[PBEsol] orthorhombic Al5AsTe2Se2 (Immm): crystal density = 4.886 g/cc, mean nearest-neighbour (NN) spacing = 2.654 Å, lattice parameter a = 3.880 Å, b lattice parameter = 5.500 Å, unit cell dimension c = 19.84 Å, mean Se–neighbor distance (6 nearest neighbors) = 2.775 Å
[r2SCAN + SOC] monoclinic Si(PO4)(OH) (C2/c), conduction electrons: peak τ-scaled power factor σS²/τ at 300 K = 2.9 ×10¹⁰ W/(m K² s), peak τ-scaled power factor σS²/τ at 600 K = 8.0 ×10¹⁰ W/(m K² s), peak τ-scaled power factor σS²/τ at 900 K = 14 ×10¹⁰ W/(m K² s)
[r²SCAN] Na2Sm2Ti3O10 (I4/mmm) (remark: has imaginary modes; without LO-TO splitting): highest phonon wavenumber at q = 0 (without LO–TO splitting) = 902 1/cm
[r²SCAN] tetragonal yttrium manganese cobalt carbide (YMnCoC2) (I-4m2): magnetic moment = 0.0 μB/atom